First-principles data

Crystal & Symmetry & Method & Result \\
\hline
monoclinic Co₂Ni₃CuAl₆ & Cm, monoclinic & EAM (force field) & unit-cell volume (Z = 2) 318.8 Å³ \\
TlAg2CdCl8 & P2/m & r²SCAN+rVV10 & cell volume V 298.9 Å³; number of formula units Z 1 \\